First-principles data

## Ag2Sc2S3Se (C2), biaxial ε_∥ = -1%, (001) plane
r2SCAN results
longest distance from Se to its first shell of neighbours: 2.686 Å
strain normal to the (001) plane: 1.567 %

## TaSe5 (Cmcm), at 3 GPa
r²SCAN+D3(BJ) results
longest distance from Se to its first shell of neighbours: 2.623 Å
change in volume: -7.717 %